r²SCAN predicts that monoclinic SrP7 (space group P21/c, no. 14) has an electron polaron coupling constant α of 0.433, an Eb (electron polaron) of 9.0 meV, a polaron mass for electrons of 0.84 m₀ and an average ħω_LO of 21 meV. r2SCAN+rVV10 and r2SCAN gives CdCl2-type magnesium chloride an electron polaron coupling constant α of 1.75, an Eb (electron polaron) of 81 meV, a polaron mass for electrons of 0.53 m₀, a Fröhlich polaron coupling constant for holes of 4.61, a hole polaron stabilization energy of 225 meV and an average ħω_LO of 45 meV. r²SCAN predicts that γ-calcium metaphosphate has an electron polaron coupling constant α of 2.64, an Eb (electron polaron) of 181 meV, a polaron mass for electrons of 0.94 m₀ and an average ħω_LO of 66 meV. r²SCAN gives MgS (space group R3m) an electron polaron coupling constant α of 0.906, an Eb (electron polaron) of 49 meV, a polaron mass for electrons of 0.33 m₀, a Fröhlich polaron coupling constant for holes of 2.10, a hole polaron stabilization energy of 116 meV and a hole polaron effective mass of 2.4 m₀. r²SCAN predicts that cubic Cs2NaTlF6 (space group Fm-3m, no. 225) has an electron polaron coupling constant α of 5.15, an Eb (electron polaron) of 187 meV, a polaron mass for electrons of 3.3 m₀, a Fröhlich polaron coupling constant for holes of 21.1 and an average ħω_LO of 34 meV. r²SCAN predicts that triclinic ErCuW2O8 (space group P-1, no. 2) has an electron polaron coupling constant α of 3.46, an Eb (electron polaron) of 172 meV, a polaron mass for electrons of 3.9 m₀, a Fröhlich polaron coupling constant for holes of 4.46, a hole polaron stabilization energy of 226 meV and a hole polaron effective mass of 9.3 m₀. r2SCAN+rVV10 and r2SCAN predicts that trigonal CaZn2(BO3)2 (space group P-3, no. 147) has an electron polaron coupling constant α of 2.99, an Eb (electron polaron) of 153 meV, a polaron mass for electrons of 1.1 m₀, a Fröhlich polaron coupling constant for holes of 9.27 and an average ħω_LO of 49 meV. r²SCAN predicts that orthorhombic aluminum hydride (space group Cmcm, no. 63) has an electron polaron coupling constant α of 1.29, an Eb (electron polaron) of 180 meV, a polaron mass for electrons of 0.73 m₀, a Fröhlich polaron coupling constant for holes of 1.87, a hole polaron stabilization energy of 262 meV and a hole polaron effective mass of 1.7 m₀. r2SCAN+rVV10 and r2SCAN predicts that rhombohedral scandium formate (space group R-3c, no. 167) has an electron polaron coupling constant α of 4.42, an Eb (electron polaron) of 315 meV, a Fröhlich polaron coupling constant for holes of 4.67, a hole polaron stabilization energy of 354 meV and an average ħω_LO of 71 meV. r2SCAN+rVV10 and r2SCAN gives Zn3In2Te6 (space group R3) an electron polaron coupling constant α of 0.316, an Eb (electron polaron) of 6.4 meV, a polaron mass for electrons of 0.15 m₀, a Fröhlich polaron coupling constant for holes of 0.668, a hole polaron stabilization energy of 14 meV and a hole polaron effective mass of 1.2 m₀. r²SCAN predicts that cubic Co4SnS8 (space group F-43m, no. 216) has an electron polaron coupling constant α of 0.049, an Eb (electron polaron) of 1.6 meV, a polaron mass for electrons of 0.36 m₀ and an average ħω_LO of 32 meV. r2SCAN+rVV10 and r2SCAN gives orthorhombic Ba2ScAlS5 (space group Cmc21, no. 36) an electron polaron coupling constant α of 1.92, an Eb (electron polaron) of 65 meV, a polaron mass for electrons of 0.87 m₀, a Fröhlich polaron coupling constant for holes of 3.09, a hole polaron stabilization energy of 109 meV and a hole polaron effective mass of 4.3 m₀. r²SCAN gives hexagonal CsCa(CO3)F (space group P-62m, no. 189) an electron polaron coupling constant α of 3.41, an Eb (electron polaron) of 162 meV, a polaron mass for electrons of 1.2 m₀, a Fröhlich polaron coupling constant for holes of 10.2 and an average ħω_LO of 45 meV. r²SCAN gives hexagonal Al3BC (space group P63/mmc, no. 194) an electron polaron coupling constant α of 0.717, an Eb (electron polaron) of 33 meV, a polaron mass for electrons of 0.30 m₀, a Fröhlich polaron coupling constant for holes of 1.05, a hole polaron stabilization energy of 49 meV and a hole polaron effective mass of 0.76 m₀. r²SCAN gives orthorhombic strontium pyroniobate (space group Cmc21, no. 36) an electron polaron coupling constant α of 3.90, an Eb (electron polaron) of 261 meV and an average ħω_LO of 65 meV. r²SCAN gives triclinic Y11Nb3O24 (space group P1, no. 1) an electron polaron coupling constant α of 8.48 and an average ħω_LO of 70 meV. r²SCAN predicts that monoclinic ZnBe2Te3 (space group Cc, no. 9) has an electron polaron coupling constant α of 0.360, an Eb (electron polaron) of 14 meV, a Fröhlich polaron coupling constant for holes of 0.393, a hole polaron stabilization energy of 15 meV and an average ħω_LO of 38 meV. r2SCAN+rVV10 and r2SCAN predicts that orthorhombic Ba2ZnP2 (space group Ibam, no. 72) has an electron polaron coupling constant α of 1.06, an Eb (electron polaron) of 32 meV and a polaron mass for electrons of 0.56 m₀. r²SCAN predicts that rhombohedral Ba2HfP2N6 (space group R-3m, no. 166) has an electron polaron coupling constant α of 1.84, an Eb (electron polaron) of 104 meV, a polaron mass for electrons of 1.0 m₀, a Fröhlich polaron coupling constant for holes of 2.04, a hole polaron stabilization energy of 115 meV and a hole polaron effective mass of 1.2 m₀. r²SCAN predicts that Li16Nb2ON8 (space group R-3) has an electron polaron coupling constant α of 1.85, an Eb (electron polaron) of 148 meV, a Fröhlich polaron coupling constant for holes of 3.75, a hole polaron stabilization energy of 308 meV and an average ħω_LO of 78 meV. r2SCAN+rVV10 and r2SCAN predicts that monoclinic Bi2WO4(TeO3)2 (space group C2/c, no. 15) has an electron polaron coupling constant α of 2.77, an Eb (electron polaron) of 148 meV, a polaron mass for electrons of 2.1 m₀, a Fröhlich polaron coupling constant for holes of 3.36, a hole polaron stabilization energy of 181 meV and a hole polaron effective mass of 3.8 m₀. r2SCAN+rVV10 and r2SCAN gives orthorhombic mercuric oxide an electron polaron coupling constant α of 1.90, an Eb (electron polaron) of 72 meV, a polaron mass for electrons of 1.5 m₀, a Fröhlich polaron coupling constant for holes of 1.88, a hole polaron stabilization energy of 73 meV and a hole polaron effective mass of 2.4 m₀. r²SCAN gives monoclinic Lu3Y13O24 (space group C2, no. 5) an electron polaron coupling constant α of 1.89, an Eb (electron polaron) of 140 meV, a polaron mass for electrons of 0.77 m₀ and an average ħω_LO of 72 meV. r²SCAN predicts that hexagonal La2O3 (space group P-3m1) has an electron polaron coupling constant α of 3.38, an Eb (electron polaron) of 219 meV and an average ħω_LO of 62 meV.